When Au₄In₃Sb (space group Cmmm) is calculated with r2SCAN, the unit cell volume (Z = 2) is 366.5 Å³.
When GaB₂As₃ (space group Imm2) is calculated with MACE-MPA-0 (machine-learned potential), the unit cell volume (12 atoms) is 197.4 Å³.
We ran r2SCAN on Zr2CSb (space group P63/mmc) and found that its unit cell volume is 144.3 Å³ and its number of formula units Z is 2.
We ran r2SCAN on Sr2AgZnN (space group P21/m) and found that its unit cell volume (10 atoms) is 240.1 Å³.
We ran r2SCAN on SrTi2ZrO6 (space group P4/mmm) and found that its unit cell volume (10 atoms) is 115.7 Å³.
We ran r2SCAN+rVV10 on Ag₂S (space group Cmcm) and found that its unit cell volume (12 atoms) is 232.3 Å³ and its volume per atom is 19.36 Å³.
When Bi₂O₂Te (space group I4/mmm) is calculated with r2SCAN, the unit cell volume (10 atoms) is 203.5 Å³ and the volume per atom is 20.35 Å³.
When BaLuCuSe₃ (space group Cmcm) is calculated with r2SCAN, the unit cell volume (Z = 4) is 604.6 Å³.
We ran PBE on HfZrO₄ (space group P2₁) and found that its unit cell volume is 143.1 Å³ and its number of atoms in the cell is 12.
When Pt3RhAl4 (space group Im-3m) is calculated with SCAN, the unit cell volume is 219.1 Å³ and the number of atoms in the cell is 16.
When NiGaTe₂ (space group P6̄m2) is calculated with r2SCAN+rVV10, the unit cell volume is 490.6 Å³, the number of formula units Z is 5 and the volume per atom is 24.53 Å³.
We ran r2SCAN on YPtNi (space group Imma) and found that its unit cell volume is 202.2 Å³, its number of formula units Z is 4 and its volume per atom is 16.85 Å³.